{"formula": "SnSSe", "sg": "No. 8", "xc": "PBE+D3(BJ)", "cell volume V (18 atoms) [Å³]": 434.6}
{"formula": "LiNbO2", "sg": "No. 194", "xc": "PBEsol", "cell volume V [Å³]": 75.22, "number of atoms in the cell": 8}
{"formula": "Ni2Pd3Te5Se5", "sg": "No. 8", "xc": "r2SCAN+rVV10", "cell volume V (Z = 2) [Å³]": 637.2}
{"formula": "CsAlSiO4", "sg": "No. 216", "xc": "r2SCAN", "cell volume V (Z = 4) [Å³]": 469.3, "volume per atom [Å³]": 16.76}
{"formula": "Lu2Nb2CN3", "sg": "No. 166", "xc": "PBE", "cell volume V (hexagonal axes) [Å³]": 290.9, "number of atoms in the cell": 24, "volume per atom [Å³]": 12.12}
{"formula": "HfSiO4", "sg": "Cmmm", "xc": "WC", "cell volume V [Å³]": 121.0, "number of atoms in the cell": 12, "volume per atom [Å³]": 10.09}
{"formula": "Sr3Cu2Sc2O5S2", "sg": "No. 139", "xc": "r2SCAN", "cell volume V [Å³]": 429.2, "number of atoms in the cell": 28, "volume per atom [Å³]": 15.33}
{"formula": "ordered PbZr0.5Ti0.5O3", "sg": "No. 123", "xc": "PBE", "cell volume V [Å³]": 135.9, "number of atoms in the cell": 10}
{"formula": "orthorhombic Mo2C", "xc": "PBE", "cell volume V [Å³]": 150.2, "number of formula units Z": 4, "volume per atom [Å³]": 12.52}
{"formula": "Cu3Al2GaTe6", "sg": "No. 157", "xc": "PBEsol", "cell volume V (12 atoms) [Å³]": 323.6}
{"formula": "NiAl3", "sg": "No. 62", "xc": "r2SCAN", "cell volume V [Å³]": 229.1, "number of atoms in the cell": 16}
{"formula": "Cs2RbAlF6", "sg": "No. 225", "xc": "r2SCAN", "cell volume V [Å³]": 736.9, "number of formula units Z": 4}